Computed values

[DFT (r2SCAN)] PdSnS [P213]: density = 7.25 g/cm³, energy above competing phases = -31 meV/atom, cohesive energy = 3.95 eV/atom
[DFT (PBEsol)] Co3Cu3Bi2 [Amm2, no. 38]: density = 11.07 g/cm³, mean distance to the nearest neighbour = 2.509 Å, lattice constant a = 4.118 Å, lattice constant b = 5.852 Å, lattice constant c = 9.779 Å, mean distance from the Bi site to its 12 nearest neighbours = 2.840 Å
[r²SCAN+U+rVV10] LiCrSi2O6 [C2/c, no. 15]: density = 3.47 g/cm³, energy above competing phases = -15 meV/atom
[r²SCAN+rVV10] amorphous 65.9HfO2-15Nb2O5-14.4MgO-4.8Al2O3 (mol%) (remark: a learned potential made the glass): density = 7.204 g/cm³, Young's modulus = 129.362 GPa, mean coordination of the cations = 5.981, mean bond length = 2.048 Å, formation energy = -3.376 eV/atom
[DFT (r2SCAN)] MoSi2 [Fddd, no. 70]: density = 6.33 g/cm³, energy above competing phases = 87 meV/atom, cohesive energy = 5.37 eV/atom, states at Fermi level = 0.11 per eV per atom; vs expt.: MoSi2 (I4/mmm): density = 6.27 g/cm³
[r²SCAN+rVV10] monazite-type CaSO4 [P21/c]: density = 2.99 g/cm³, cohesive energy = 5.20 eV/atom; vs expt.: CaSO4 (Cmcm): cohesive energy = 2887.8 kJ/mol (298 K, standard enthalpy of atomisation); CaSO4 (orthorhombic, Cmcm): density = 2.96 g/cm³ (298 K)
[r²SCAN+rVV10] amorphous As16Te58Se26: density = 5.280 g/cm³, Young's modulus = 17.491 GPa, mean coordination = 2.310, mean bond length = 2.662 Å, formation energy = 0.078 eV/atom
[r²SCAN+rVV10] amorphous 62.5Al2O3–37.5P2O5 (mol%) (remark: a learned potential made the glass): density = 2.69 g/cm³
[r²SCAN+U] Cu2Ta4O11 [C2221, no. 20]: density = 8.15 g/cm³, energy above competing phases = 25 meV/atom
[DFT (r2SCAN)] Cs8NaYZr3As8 [P222, no. 16]: density = 4.13 g/cm³, energy above competing phases = 43 meV/atom, cohesive energy = 3.29 eV/atom
[DFT (r2SCAN)] TiNb2In [P4/mmm] (remark: elastically unstable): density = 7.89 g/cm³
[DFT (r2SCAN)] Na2ZnSiTe4 [I-42m, no. 121]: density = 4.70 g/cm³, energy above competing phases = 39 meV/atom, cohesive energy = 2.79 eV/atom